Task: estimate the rMGGAC result for L11 PtCu.
Answer: mean density of states in a window of roughly ±0.2 eV centred on EF 0.424 states/eV per atom and ⟨vF⟩ 7.427 10⁵ m/s

Q: What does r2SCAN+rVV10 give for monoclinic CsBaVSe4 in No. 11?
A: The distance to the convex hull is 0.0 meV per atom, the cohesion energy is 4.18 eV per atom and the density is 4.64 g/cm^3.